DFT results

compound  symmetry  theory  result
Mg2In8Sn  P4/mmm  r2SCAN  ⟨V_Bader⟩(Mg) 8.5 Å³; ⟨V_Bader⟩(In) 29.4 Å³; ⟨V_Bader⟩(Sn) 31.6 Å³
Rb2Ni3Se4  Fddd  r2SCAN  ⟨V_Bader⟩(Rb) 28.2 Å³; ⟨V_Bader⟩(Ni) 15.1 Å³; ⟨V_Bader⟩(Se) 30.7 Å³
Au3 Cu1 Y4  Pmm2  r2SCAN  ⟨V_Bader⟩(Y) 16.5 Å³; ⟨V_Bader⟩(Cu) 25.7 Å³; ⟨V_Bader⟩(Au) 31.6 Å³
Y2CoIr  Fm-3m  r2SCAN  ⟨V_Bader⟩(Y) 14.6 Å³; ⟨V_Bader⟩(Co) 19.9 Å³; ⟨V_Bader⟩(Ir) 29.9 Å³
K2Ce2InS6  C2/m  r²SCAN+rVV10  ⟨V_Bader⟩(K) 22.0 Å³; ⟨V_Bader⟩(Ce) 19.2 Å³; ⟨V_Bader⟩(In) 15.8 Å³; ⟨V_Bader⟩(S) 33.8 Å³
ordered K0.5Na0.5CaBi  P4mm  r²SCAN+rVV10  ⟨V_Bader⟩(K) 25.8 Å³; ⟨V_Bader⟩(Na) 14.4 Å³; ⟨V_Bader⟩(Ca) 17.1 Å³; ⟨V_Bader⟩(Bi) 77.0 Å³
O4 Y2 Zn1  C2/m  r2SCAN  ⟨V_Bader⟩(Y) 12.3 Å³; ⟨V_Bader⟩(Zn) 13.6 Å³; ⟨V_Bader⟩(O) 14.9 Å³
Gd2ReO5  P4/n  r2SCAN  ⟨V_Bader⟩(Gd) 14.1 Å³; ⟨V_Bader⟩(Re) 12.3 Å³; ⟨V_Bader⟩(O) 12.9 Å³
Ga4 La1 Rh1 Ru2  R-3m  r2SCAN  ⟨V_Bader⟩(La) 23.2 Å³; ⟨V_Bader⟩(Ru) 20.2 Å³; ⟨V_Bader⟩(Rh) 16.0 Å³; ⟨V_Bader⟩(Ga) 14.7 Å³
Hf2ZrRhAu2Al3  Amm2  r2SCAN  ⟨V_Bader⟩(Hf) 14.3 Å³; ⟨V_Bader⟩(Zr) 14.3 Å³; ⟨V_Bader⟩(Rh) 31.0 Å³; ⟨V_Bader⟩(Au) 30.1 Å³; ⟨V_Bader⟩(Al) 8.7 Å³
Co1 Ru1 Y2 Zn1  Imm2  r2SCAN  ⟨V_Bader⟩(Y) 16.3 Å³; ⟨V_Bader⟩(Co) 19.5 Å³; ⟨V_Bader⟩(Ru) 26.0 Å³; ⟨V_Bader⟩(Zn) 18.6 Å³
ScCoZn3  P-1  r2SCAN  ⟨V_Bader⟩(Sc) 11.4 Å³; ⟨V_Bader⟩(Co) 15.8 Å³; ⟨V_Bader⟩(Zn) 15.9 Å³
Pa1 Rb3 Se6 Sr2  C2/m  r²SCAN+rVV10  ⟨V_Bader⟩(Rb) 29.2 Å³; ⟨V_Bader⟩(Sr) 19.7 Å³; ⟨V_Bader⟩(Pa) 20.2 Å³; ⟨V_Bader⟩(Se) 41.3 Å³
In5 La1 Sc4  P4/mmm  r2SCAN  ⟨V_Bader⟩(La) 25.6 Å³; ⟨V_Bader⟩(Sc) 13.6 Å³; ⟨V_Bader⟩(In) 31.8 Å³
Ag5 Au4 Pt2  P2/m  r2SCAN  ⟨V_Bader⟩(Pt) 17.2 Å³; ⟨V_Bader⟩(Ag) 16.6 Å³; ⟨V_Bader⟩(Au) 18.5 Å³
Au1 Bi1 Ca1  F-43m  r²SCAN+rVV10  ⟨V_Bader⟩(Ca) 14.3 Å³; ⟨V_Bader⟩(Au) 30.0 Å³; ⟨V_Bader⟩(Bi) 36.6 Å³
Sc5SeS4  Immm  r2SCAN  ⟨V_Bader⟩(Sc) 10.9 Å³; ⟨V_Bader⟩(Se) 27.6 Å³; ⟨V_Bader⟩(S) 25.0 Å³
Ca3 La1 Si8  P-4m2  r2SCAN  ⟨V_Bader⟩(Ca) 14.0 Å³; ⟨V_Bader⟩(La) 22.1 Å³; ⟨V_Bader⟩(Si) 23.4 Å³
Cs2HgNbCl6  C2/m  r²SCAN+rVV10  ⟨V_Bader⟩(Cs) 37.4 Å³; ⟨V_Bader⟩(Hg) 45.0 Å³; ⟨V_Bader⟩(Nb) 12.0 Å³; ⟨V_Bader⟩(Cl) 31.0 Å³
Ir1 Ti2 Zn1  Cmcm  r2SCAN  ⟨V_Bader⟩(Ti) 10.1 Å³; ⟨V_Bader⟩(Ir) 23.8 Å³; ⟨V_Bader⟩(Zn) 15.8 Å³
Au2 Ba1 Bi2  P2_1/m  r²SCAN+rVV10  ⟨V_Bader⟩(Ba) 28.2 Å³; ⟨V_Bader⟩(Au) 27.4 Å³; ⟨V_Bader⟩(Bi) 29.4 Å³
ScV6Ga6  Immm  r2SCAN  ⟨V_Bader⟩(Sc) 11.7 Å³; ⟨V_Bader⟩(V) 12.5 Å³; ⟨V_Bader⟩(Ga) 19.8 Å³
Co1 Ga2 H10 Zr6  P-62c  r2SCAN  ⟨V_Bader⟩(Zr) 14.4 Å³; ⟨V_Bader⟩(Co) 11.8 Å³; ⟨V_Bader⟩(Ga) 23.4 Å³; ⟨V_Bader⟩(H) 5.4 Å³
In1 Ni5 Y12  Immm  r2SCAN  ⟨V_Bader⟩(Y) 21.7 Å³; ⟨V_Bader⟩(Ni) 28.1 Å³; ⟨V_Bader⟩(In) 46.6 Å³